crystal & symmetry & case & functional & energy of substitution [eV] \\
\hline
BaSrTi2O6 & P4mm & V substituting for Ti (6-fold site), 1 in 6 & DFT-PBE & 2.42 \\
ZrTiAs2 & #187 & As-site P (P(As)) (next to 6 Zr), 1 in 16 & DFT-PBEsol & -0.34 \\
zinc blende GdO & - & Gd-site Zr (Zr(Gd)), 1 in 16 & SevenNet-l3i5 (machine-learned potential) & -0.34 \\
GaAl3N4 & P-43m & Si substituting for Al, 1 in 12 & PET-OMat-S+D3(BJ) (machine-learned potential) & 0.63 \\